Calculated properties

r2SCAN gives lanthanum europium platinum germanide (LaEuPt2Ge4) (space group Amm2) a La-site V$_{zz}$ of 3.75 ×10²¹ V/m², an EFG asymmetry parameter η at the La site of 0.08, an abs(C$_Q$) for La of 18.7 MHz, a frequency of the uppermost La NQR line of 4.00 MHz and a Eu-site V$_{zz}$ of 4.27 ×10²¹ V/m².

r2SCAN predicts that ScRuSn$_4$ (space group I4/mcm) has a Sc-site V$_{zz}$ of -4.97 ×10²¹ V/m², an EFG asymmetry parameter η at the Sc site of 0.00, an abs(C$_Q$) for Sc of 26.4 MHz, a frequency of the uppermost Sc NQR line of 5.66 MHz, a Ru-site V$_{zz}$ of -1.63 ×10²¹ V/m² and an EFG asymmetry parameter η at the Ru site of 0.00.

r2SCAN+U gives manganese difluoride (space group Pbcn) a Mn-site V$_{zz}$ of -1.31 ×10²¹ V/m², an EFG asymmetry parameter η at the Mn site of 0.06, an abs(C$_Q$) for Mn of 10.4 MHz, a frequency of the uppermost Mn NQR line of 3.13 MHz, a F-site V$_{zz}$ of -5.44 ×10²¹ V/m² and an EFG asymmetry parameter η at the F site of 0.54.

r2SCAN gives LaMg2InSn (space group I4mm) a Sn-site V$_{zz}$ of 10.5 ×10²¹ V/m² and an EFG asymmetry parameter η at the Sn site of 0.00.

r2SCAN predicts that Fr$_2$NaCoH$_6$ (space group P-3m1) has a Co-site V$_{zz}$ of 0.55 ×10²¹ V/m², an EFG asymmetry parameter η at the Co site of 0.00, an abs(C$_Q$) for Co of 5.58 MHz, a frequency of the uppermost Co NQR line of 1.20 MHz, a H-site V$_{zz}$ of 0.94 ×10²¹ V/m² and an EFG asymmetry parameter η at the H site of 0.15.

r2SCAN predicts that ordered Cu$_2$Sn$_{0.5}$Ge$_{0.5}$ (space group Cmcm) has a Sn-site V$_{zz}$ of -14.8 ×10²¹ V/m², an EFG asymmetry parameter η at the Sn site of 0.12, a Ge-site V$_{zz}$ of 4.06 ×10²¹ V/m², an EFG asymmetry parameter η at the Ge site of 0.34, an abs(C$_Q$) for Ge of 19.3 MHz and a frequency of the uppermost Ge NQR line of 3.18 MHz.

r2SCAN+rVV10 predicts that hafnium disulphide (space group P6$_3$/mmc) has a Hf-site V$_{zz}$ of -1.22 ×10²¹ V/m², an EFG asymmetry parameter η at the Hf site of 0.00, an abs(C$_Q$) for Hf of 99.5 MHz, a frequency of the uppermost Hf NQR line of 21.3 MHz, a S-site V$_{zz}$ of -0.39 ×10²¹ V/m² and an EFG asymmetry parameter η at the S site of 0.00.

r2SCAN predicts that FeRh$_4$CuIn$_2$ (space group P4/mmm) has a Fe-site V$_{zz}$ of -0.66 ×10²¹ V/m², an EFG asymmetry parameter η at the Fe site of 0.00, a Rh-site V$_{zz}$ of -1.76 ×10²¹ V/m², an EFG asymmetry parameter η at the Rh site of 0.76 and a Cu-site V$_{zz}$ of 0.00 ×10²¹ V/m².

r2SCAN gives Eu(OH)Cl (space group P6$_3$mc) a Cl-site V$_{zz}$ of 1.38 ×10²¹ V/m², an EFG asymmetry parameter η at the Cl site of 0.00, an abs(C$_Q$) for Cl of 2.73 MHz and a frequency of the uppermost Cl NQR line of 1.36 MHz.

r2SCAN predicts that LaIr$_6$Sn$_4$ (space group P-6m2) has a La-site V$_{zz}$ of -7.03 ×10²¹ V/m², an EFG asymmetry parameter η at the La site of 0.00, an abs(C$_Q$) for La of 35.0 MHz and a frequency of the uppermost La NQR line of 7.50 MHz.

r2SCAN gives Ti3FeAl3Ge2 (space group P-62m) an Al-site V$_{zz}$ of -2.28 ×10²¹ V/m², an EFG asymmetry parameter η at the Al site of 0.11, an abs(C$_Q$) for Al of 8.08 MHz, a frequency of the uppermost Al NQR line of 2.42 MHz, a Ge-site V$_{zz}$ of -2.60 ×10²¹ V/m² and an EFG asymmetry parameter η at the Ge site of 0.00.

r2SCAN gives Zr$_4$C$_2$PS (space group P-6m2) a C-site V$_{zz}$ of 0.35 ×10²¹ V/m², an EFG asymmetry parameter η at the C site of 0.00, a P-site V$_{zz}$ of -0.58 ×10²¹ V/m², an EFG asymmetry parameter η at the P site of 0.00, a S-site V$_{zz}$ of 2.23 ×10²¹ V/m² and an EFG asymmetry parameter η at the S site of 0.00.